Ca4GeSe5 (I4); DFT-PBEsol; unit cell volume (Z = 2) 495.6 Å³; volume per atom 24.78 Å³
Sc3As2 (R-3m); DFT-HSE06; unit cell volume (hexagonal axes) 341.3 Å³; number of atoms in the cell 15; volume per atom 22.76 Å³
Nb2TiB2 (P4/mbm); DFT-r2SCAN; unit cell volume 122.8 Å³; number of atoms in the cell 10
δ-WN (P-6m2); SevenNet-0 (machine-learned potential); unit cell volume (2 atoms) 20.80 Å³
C16H15ClN2O2S (P-1); r2SCAN+rVV10; unit cell volume 728.9 Å³; number of atoms in the cell 74; volume per atom 9.850 Å³
Al2HgSiSb4 (I-42m); DFT-r2SCAN; unit cell volume (16 atoms) 476.6 Å³
Ni16Y6Ge7 (Fm-3m); DFT-r2SCAN; unit cell volume 1674 Å³; number of atoms in the cell 116
Pt3Pr3Sb4 (I-43d); DFT-r2SCAN; unit cell volume (40 atoms) 997.6 Å³
InNiAu2 (I4/mmm); optB86b-vdW; unit cell volume (Z = 2) 132.3 Å³; volume per atom 16.53 Å³
Al6N3AsP2 (P31m); DFT (LDA); unit cell volume 179.8 Å³; number of atoms in the cell 12; volume per atom 14.98 Å³
tetragonal CeC2 (I4/mmm); r2SCAN-L; unit cell volume 94.20 Å³; number of formula units Z 2
ThPd2Si2 (I4/mmm); DFT-PBEsol; unit cell volume 174.4 Å³; number of formula units Z 2; volume per atom 17.44 Å³
C12H14Cl2N2O2 (C2/c); r2SCAN+rVV10; unit cell volume 1260 Å³; number of formula units Z 4
Zr3Se4 (P-1); PET-MAD-S 1.6 (machine-learned potential); unit cell volume 161.1 Å³; number of atoms in the cell 7
NiIrRu2 (P2/m); DFT-PBE; unit cell volume 53.46 Å³; number of atoms in the cell 4
NiV3Sb5 (C2/m); r2SCAN+rVV10; unit cell volume (Z = 8) 1437 Å³
Mn3AgTlTe4 (Ima2); r2SCAN+rVV10; unit cell volume 1120 Å³; number of atoms in the cell 36
Al4AuPdY2 (Pm); PET-MAD-S 1.6 (machine-learned potential); unit cell volume 153.1 Å³; number of atoms in the cell 8
hcp Ho (P63/mmc); PBEsol, at 300 K with vibrations, on the crystal relaxed again in that; unit cell volume 59.60 Å³; number of atoms in the cell 2
PdSeCl (P42/mmc); r2SCAN+rVV10; unit cell volume 267.1 Å³; number of atoms in the cell 12
ZnHgCdTe3 (P3m1); DFT-PBEsol; unit cell volume 192.8 Å³; number of formula units Z 1
TcCaBa2O6 (I4/m); DFT-r2SCAN; unit cell volume 291.6 Å³; number of atoms in the cell 20
VZrB4 (Immm); DFT-r2SCAN; unit cell volume (Z = 2) 109.4 Å³
Ni3IrGe2Si2 (Pm); MACE-MPA-0 (machine-learned potential); unit cell volume 108.3 Å³; number of atoms in the cell 8
Pb3GeO5 (P21); DFT-r2SCAN; unit cell volume (Z = 2) 310.3 Å³
IrLuS (F-43m); vdW-DF3-opt2; unit cell volume (Z = 4) 232.3 Å³
BaMn2P2 (I4/mmm); r2SCANh; unit cell volume 219.4 Å³; number of formula units Z 2; volume per atom 21.94 Å³
SnGaLi (P63mc); DFT-r2SCAN; unit cell volume 251.6 Å³; number of formula units Z 4
LuAuSi (P63/mmc); DFT-r2SCAN; unit cell volume 117.7 Å³; number of atoms in the cell 6; volume per atom 19.61 Å³
NiCuP (F-43m); WC; unit cell volume (12 atoms) 148.8 Å³; volume per atom 12.40 Å³
Mg3ZnSi2O8 (Cm); rigid-ion Morse (force field); unit cell volume (28 atoms) 254.7 Å³
GaNiNd (P-62m); DFT-PBE; unit cell volume (Z = 3) 174.0 Å³